Computed values

compound  symmetry  theory  remark  result
Mg3Zn3SnO8  C2/m  DFT (r2SCAN)  -  unit-cell volume 315.5 Å³; number of atoms in the cell 30
FePd  R-3m, no. 166  SevenNet-l3i5 (machine-learned potential)  not the ground state  unit cell volume (hexagonal axes, 12 atoms) 164.1 Å³; volume per atom 13.67 Å³
MnNbSbO6  P42nm  r2SCAN+U  -  volume of the unit cell (Z = 2) 212.9 Å³
Ba3IrC3N3  P63/m, no. 176  DFT (r2SCAN)  -  volume of the unit cell (20 atoms) 431.0 Å³
Ba3SeTe2  P-3m1, no. 164  DFT (PBEsol)  -  unit cell volume 236.7 Å³; number of atoms in the cell 6
BeBa2Si3  Imm2, no. 44  r2SCAN+rVV10  -  volume of the unit cell 291.6 Å³; number of formula units Z 2; volume per atom 24.30 Å³
Zn2SiGeSe6  R3  HSE06+D3(BJ)  -  unit cell volume (hexagonal axes) 620.2 Å³; number of formula units Z 3
cubic sodium tantalum oxide  -  DFT (PBE)  -  volume of the unit cell (5 atoms) 62.65 Å³
GaMgLiTeO6  R3, no. 146  hybrid DFT (HSE06)  -  cell volume (hexagonal axes) 300.6 Å³; number of atoms in the cell 30
ThLuLa2  P-3m1, no. 164  DFT (PBEsol)  -  unit-cell volume 126.2 Å³; number of formula units Z 1
RhKTeSe  R3m, no. 160  PET-OMat-S (machine-learned potential)  -  unit cell volume (hexagonal axes) 314.5 Å³; number of formula units Z 3
ordered PdAl1.75In0.25  P-43m, no. 215  DFT (PBEsol)  -  cell volume V 211.1 Å³; number of atoms in the cell 12
Bi25O39As  P1, no. 1  DFT (r2SCAN)  -  unit cell volume (Z = 1) 1089 Å³
Cr3V3Ge2  R32, no. 155  PET-OMat-S (machine-learned potential)  -  cell volume V (hexagonal axes, Z = 3) 304.5 Å³
Ca2HfSnO6  P21/c  DFT (r2SCAN)  -  cell volume V 250.6 Å³; number of formula units Z 2; volume per atom 12.53 Å³
Ga2In4As3Sb3  Amm2, no. 38  DFT (PBE)  -  unit cell volume 628.0 Å³; number of atoms in the cell 24